vdW-DF-C09 gives monoclinic O8 Si1 Sn3 (C2) (remark: doubtful: it includes the strain energy of another functional's geometry) an excess enthalpy over a mechanical mixture of I-4 SnO2 and I-4 SiO2 of 3.830 meV atom⁻¹.